When SrLaPd10 (Pmmm) is calculated with r2SCAN meta-GGA, the plasma frequency is 4.04 eV, the rms Fermi velocity is 3.56 ×10⁵ m/s, the resistivity times mean free path is 11.8 ×10⁻¹⁶ Ω m², the lowest plasma frequency is 3.22 eV, the highest plasma frequency is 4.91 eV and the resistivity times mean free path along best axis is 7.53 ×10⁻¹⁶ Ω m².